MnCoRhGe (F-43m, no. 216)
functional: DFT-r2SCAN
conventional cell volume (16 atoms): 204.8 Å³
volume per atom: 12.80 Å³

CoNi3Si8 (P4/mmm, no. 123)
functional: PET-OMat-S (machine-learned potential)
cell volume V: 157.3 Å³
number of formula units Z: 1

Li7Cu (Cmmm)
functional: DFT-r2SCAN
cell volume V: 291.7 Å³
number of formula units Z: 2

TaTi2Ni6Al3 (Immm, no. 71)
functional: EAM (force field)
unit-cell volume (Z = 2): 333.3 Å³
volume per atom: 13.89 Å³

Cd2TeSe (P-4m2, no. 115)
functional: DFT-PBE
unit cell volume: 132.3 Å³
number of formula units Z: 1

CaBi2O6 (P-31m, no. 162)
functional: DFT-HSE06
cell volume: 132.3 Å³
number of formula units Z: 1

Li6Sb2O7 (P1, no. 1)
functional: DFT-r2SCAN
cell volume V: 154.2 Å³
number of atoms in the cell: 15

SrZrTeO6 (P312)
functional: DFT-r2SCAN
cell volume V: 133.8 Å³
number of atoms in the cell: 9

Ba2AgIn2O6 (C2/m, no. 12)
functional: WC
volume of the conventional unit cell (22 atoms): 436.6 Å³
volume per atom: 19.84 Å³

LiRhO2 (Fd-3m)
functional: r²SCAN+rVV10
unit cell volume: 602.2 Å³
number of formula units Z: 16

cubic barium zirconate
functional: DFT-PBEsol
unit cell volume: 73.01 Å³
number of atoms in the cell: 5

PbHfO3 (R3m)
functional: DFT-PBEsol
volume of the conventional unit cell (hexagonal axes, Z = 3): 211.5 Å³